{"compound": "CSe", "space_group": "No. 198", "method": "HSE06+BSE", "binding energy E_bind of the lowest momentum-direct exciton [eV]": 2.271, "lowest bright exciton energy [eV]": 2.038}
{"compound": "Lu2CaO4", "space_group": "No. 62", "system": "Zr on the Lu site, site 4c at 0.08 0.25 0.89, in the growth that favours it most", "method": "r²SCAN with HSE06 band edges", "remark": "further charges may be stable", "formation energy with the Fermi level at midgap [eV]": -1.57}
{"compound": "AgIr2Y5", "space_group": "No. 140", "method": "r²SCAN", "heat of formation [eV atom⁻¹]": -0.65}
{"compound": "akimotoite (magnesium metasilicate)", "space_group": "No. 148", "system": "O vacancy", "method": "r²SCAN with HSE06 band edges", "E_ZPL (hole capture, initial charge 0) [eV]": 4.21, "dFC (hole capture, initial charge state 0) [eV]": 1.85, "avg. phonon energy (h⁺ capture at q = 0) [meV]": 73, "Huang–Rhys factor (lower bound) for hole capture in the 0 charge state": 25.2, "classical energy barrier for hole capture by multiphonon emission at charge 0 [eV]": 0.76, "emission peak energy for radiative hole capture in charge state 0 [eV]": 2.37}